Rb2SCl6 in Fm-3m
functional: r2SCAN+rVV10
unit-cell volume: 939.6 Å³
number of atoms in the cell: 36

AgIn<sub>4</sub>AlTe<sub>8</sub> in P-42m
functional: DFT-r2SCAN
unit-cell volume: 494.8 Å³
number of atoms in the cell: 14